Calculated properties

Compound, Space group, System, Theory, Refractive index at 589 nm including excitonic effects, expt.
AgAlO2, P63/mmc, +2.25% shear strain between [0001] and [11-20], HSE06+BSE, 2.474, -
NaLiS, "P4_2/mmc, #131", -, HSE06+BSE, 2.219, -
zinc-blende beryllium sulfide, "F-43m, #216", "biaxial ε_∥ = -2%, (111) plane", HSE06+BSE, 2.507, -
Cd2YAsO6, "R3, #146", -, G0W0+BSE, 2.101, -
rock-salt zinc oxide, -, shear strain of +5.4% between the [110] and [001] directions, HSE06+BSE, 2.237, "unstrained ZnO (wurtzite, P63mc): refractive index = 2.029 (one of two listed values)"
ScInAlN3, P3m1, -, HSE06+BSE, 2.794, -